According to r²SCAN, monoclinic Ta4CoAl3 (Cm) has a conventional cell volume (Z = 2) of 260.1 Å³ and a volume per atom of 16.26 Å³. According to r2SCAN+D3(BJ), monoclinic In6Te5S (Cm) has a conventional cell volume of 831.4 Å³, a number of atoms in the cell of 24 and a volume per atom of 34.64 Å³.